## Bi2GeO5 [Cmc21]
PET-MAD-S 1.6 (machine-learned potential) results
conventional cell volume: 470.6 Å³
number of formula units Z: 4